Calculations on tetragonal Cd2SeS (space group P-4m2) with r2SCAN+rVV10 and r2SCAN yield a vibrational frequency with the highest IR intensity of 253 cm⁻¹, a maximum IR mode intensity of 317 km/mol, a sum of infrared (IR) band intensities of 913 km/mol and a highest polar LO phonon frequency of 284 cm⁻¹. With DFT (r2SCAN), we obtain for imiterite (HgAg2S2) a vibrational frequency with the highest IR intensity of 325 cm⁻¹, a maximum IR mode intensity of 229 km/mol, a sum of infrared (IR) band intensities of 916 km/mol and a highest polar LO phonon frequency of 344 cm⁻¹. With DFT (r2SCAN), we obtain for monoclinic Zn2TeO5 (space group C2/c) a vibrational frequency with the highest IR intensity of 470 cm⁻¹, a maximum IR mode intensity of 769 km/mol, a sum of infrared (IR) band intensities of 5130 km/mol and a highest polar LO phonon frequency of 779 cm⁻¹. Calculations on Ga(SO4)F (space group C2/c) with DFT (r2SCAN) yield a vibrational frequency with the highest IR intensity of 1142 cm⁻¹, a maximum IR mode intensity of 1234 km/mol, a sum of infrared (IR) band intensities of 4453 km/mol and a highest polar LO phonon frequency of 1271 cm⁻¹. Calculations on Rb4OBr2 (space group I4/mmm) with r2SCAN+rVV10 and r2SCAN yield a vibrational frequency with the highest IR intensity of 238 cm⁻¹, a maximum IR mode intensity of 672 km/mol, a sum of infrared (IR) band intensities of 1276 km/mol and a highest polar LO phonon frequency of 302 cm⁻¹. Calculations on orthorhombic Te2SO7 (space group Pmn2_1) with r2SCAN+rVV10 and r2SCAN yield a vibrational frequency with the highest IR intensity of 624 cm⁻¹, a maximum IR mode intensity of 1360 km/mol, a sum of infrared (IR) band intensities of 10380 km/mol and a highest polar LO phonon frequency of 1228 cm⁻¹. Calculations on orthorhombic barium thiosilicate (Ba2SiS4) (space group Pnma) with r2SCAN+rVV10 and r2SCAN yield a vibrational frequency with the highest IR intensity of 542 cm⁻¹, a maximum IR mode intensity of 630 km/mol, a sum of infrared (IR) band intensities of 2821 km/mol and a highest polar LO phonon frequency of 577 cm⁻¹. With r2SCAN+rVV10 and r2SCAN, we obtain for tetragonal cadmium telluromolybdate (CdMoTeO6) (space group P-42_1m) a vibrational frequency with the highest IR intensity of 666 cm⁻¹, a maximum IR mode intensity of 1785 km/mol, a sum of infrared (IR) band intensities of 8652 km/mol and a highest polar LO phonon frequency of 974 cm⁻¹. Calculations on orthorhombic GeRuS (space group Pmn2_1) with DFT (r2SCAN) yield a vibrational frequency with the highest IR intensity of 340 cm⁻¹, a maximum IR mode intensity of 307 km/mol, a sum of infrared (IR) band intensities of 1413 km/mol and a highest polar LO phonon frequency of 438 cm⁻¹. With DFT (r2SCAN), we obtain for triclinic RuSi4P4 (space group P1) a vibrational frequency with the highest IR intensity of 491 cm⁻¹, a maximum IR mode intensity of 400 km/mol, a sum of infrared (IR) band intensities of 3255 km/mol and a highest polar LO phonon frequency of 534 cm⁻¹. Calculations on delta-strontium metasilicate with DFT (r2SCAN) yield a vibrational frequency with the highest IR intensity of 944 cm⁻¹, a maximum IR mode intensity of 440 km/mol, a sum of infrared (IR) band intensities of 3001 km/mol and a highest polar LO phonon frequency of 1085 cm⁻¹.